Simulation summary

Compound  Space group  Functional  Highest polar LO phonon frequency [cm-1]
Ba3W2O9  R-3c  r2SCAN  854
RuSbAs  Pmn21  r2SCAN  294
VZrO4  I41/a  r2SCAN+U and HSE06  856
CaBa5Te6  C2/m  r2SCAN and r2SCAN+rVV10  162
PtNi2S6  C2/m  r2SCAN and r2SCAN+rVV10  379
α-manganese(II) telluride  P63/mmc  PBEsol+U  187
MnSn2B2O6  C2/m  r2SCAN+U+rVV10 and HSE06  1403
BaCaAlF7  P2/c  r2SCAN  688
SnBeAg2S4  I-42m  r2SCAN  557
ZnMoTeO6  P21212  r2SCAN and r2SCAN+rVV10  982
Sn2ZnNa2S6  Fdd2  r2SCAN and r2SCAN+rVV10  396
Sr2ZnSnS5  Cmc21  r2SCAN  356